DFT results

Ba-Sr-Al compound Ba3SrAl8 (R3m) / DFT-r2SCAN / formation energy: -0.24 eV/atom
V-Re-Mn compound VRe2Mn (Fm-3m), double counting: fixed, bands: r2scan, kelvin: 600 / r²SCAN+DMFT at 600 K with a fixed double counting / magnetic ions' share of the states at the poorer edge of the gap by DMFT, taken as 0 if there is no gap or a wide band sets it: 0.00 %
trigonal BaMg2P2(0001)/hexagonal BaAl2O4(0001) interface / r²SCAN+rVV10 with HSE06 band edges / valence offset (film less substrate): 3.71 eV / conduction offset (film less substrate): -0.17 eV
Ca2VO4 (calcium vanadium oxide) (Pbam) / DFT-r2SCAN / hole mass (harmonic mean over directions): 2.814 m_e / largest spin moment on one atom: 0.853 μB
RbCaBiBr6 (P312) / DFT-HSE06 / calculated band gap: 4.35 eV
CoBr2·2H2O (C2/m) / r²SCAN+U+rVV10 (remark: without LO-TO splitting) / highest zone-center phonon frequency: 3576 cm-1
CuInTiS4 (copper indium titanium sulfide) (Imma) / DFT-r2SCAN / states at the Fermi level: 0.013 per eV per atom
Sr2Pt3Al4Si (strontium platinum aluminum silicide) (P-4m2) / DFT-r2SCAN / mean Bader basin volume (Sr): 17.7 Å³ / mean Bader basin volume (Pt): 34.4 Å³ / mean Bader basin volume (Al): 8.3 Å³ / mean Bader basin volume (Si): 25.4 Å³
C38H40Cl6N6O2S2 (P-1), under 0.5 GPa / r²SCAN+D3(BJ) / calculated band gap: 0.70 eV
Sc-Hf-Co-Cu compound ScHfCoCu (F-43m) / DFT-r2SCAN / site moments (Sc): -0.19 μB / site moments (Hf): -0.19 μB / site moments (Co): 1.35 μB / site moments (Cu): -0.05 μB
Y-Rh-In compound Y3RhIn5 (P-62m), neutral Y-site vacancy, Y-rich growth conditions / DFT-r2SCAN / formation energy: 3.57 eV
TmMnC (thulium manganese carbide) (P42/mmc) / DFT-r2SCAN / spin polarisation of a current along its best direction: 47 % / largest altermagnetic splitting: 1.88 eV / mean altermagnetic splitting: 0.943 eV / lead of the best altermagnetic order over the best other: 0.9 meV per magnetic atom
BaV2TeO8 (P21/c), vanadium-on-Te antisite defect / DFT-HSE06 / transition level above valence band (+1/0): 1.28 eV / transition level below conduction band (+1/0): 2.60 eV / transition level above valence band (0/-1): 2.30 eV / transition level below conduction band (0/-1): 1.58 eV
RbHgICl2 (Pmmn) / r²SCAN+rVV10 / mean Bader basin volume (Rb): 27.5 Å³ / mean Bader basin volume (Hg): 22.9 Å³ / mean Bader basin volume (I): 49.8 Å³ / mean Bader basin volume (Cl): 29.4 Å³
CaSnF6 (calcium tin fluoride) (Fm-3m) / DFT-r2SCAN / strongest Raman line: 629 cm-1 / strongest Raman line percent of area: 63 / strongest Raman line efficiency: 29 ×10⁻⁹ per cm per sr / total Raman efficiency: 45 ×10⁻⁹ per cm per sr / mean electronic permittivity: 1.84
Ir-In compound IrIn2 (Fm-3m) / vdW-DF2 / bulk modulus: 76 GPa
Ba-Ag-Bi compound BaAg2Bi2 (P21/m) / r²SCAN+rVV10 / interband ε2 (0.5 eV): 32 / interband ε2 (0.75 eV): 24 / interband ε2 (1 eV): 13 / interband ε2 (1.25 eV): 8.0 / interband ε2 (1.5 eV): 8.7 / interband ε2 (2 eV): 15
tetragonal indium(II) telluride (I4/mcm), n-type carriers / r²SCAN+SOC (remark: The undoped crystal's own electrons and holes change the coefficient by 10 μV/K or more up to 10¹⁹ per cm³ at 300 K, up to 10²⁰ at 600 K and up to 10²⁰ at 900 K, and the second set's often at heavier doping and lower temperature too. Those values hang on the overlap, and on giving electrons and holes the same relaxation time. r2SCAN can close a real gap. HSE06 gives these bands a gap of 0.15 eV) / Seebeck coefficient at 300 K (doping 1e+18 per cm³): -57 μV/K / Seebeck coefficient at 300 K (doping 1e+19 per cm³): -88 μV/K / Seebeck coefficient at 300 K (doping 1e+20 per cm³): -86 μV/K / Seebeck coefficient at 300 K (doping 1e+21 per cm³): -43 μV/K
a-O-Si (33.3 at.% Si, balance O), O-site vacancy, ⟨…⟩ over sites / DFT-HSE06 (remark: this method failed its lab check; a learned potential made the glass; HSE06 spreads holes too much in silica) / effective correlation energy U (charge +1): -1.25 eV / effective correlation energy U (charge 0): 5.58 eV / effective correlation energy U (charge -1): -0.43 eV
SrAu(SeO3)2 (C2/c) / DFT-r2SCAN / bulk modulus: 47 GPa
Rb3Ce2PuSe6 (rubidium cerium plutonium selenide) (C2/m) / r²SCAN+rVV10 / nearest neighbours (Pu–Se): 2.95 Å / nearest neighbours (Ce–Se): 2.99 Å / nearest neighbours (Rb–Se): 3.43 Å
Ba2Ca2BiSbS (I4mm) / HSE06+SOC / undoped Seebeck coefficient (600 K): -24 μV/K / undoped Seebeck coefficient (900 K): -30 μV/K
Sr2Mn2OSe2F2 (I4/mmm) / DFT-r2SCAN / mean phonon frequency (Sr): 127 cm-1 / mean phonon frequency (Mn): 150 cm-1 / mean phonon frequency (O): 339 cm-1 / mean phonon frequency (Se): 126 cm-1 / mean phonon frequency (F): 252 cm-1
Ag2Mn2GeS6 (C2/m) / DFT-r2SCAN / shear modulus: 20.8 GPa / Young's modulus: 53.6 GPa / Poisson ratio: 0.29 / density: 4.57 g/cm³ / hydrostatic bulk modulus: 32.5 GPa / universal anisotropy index: 4.6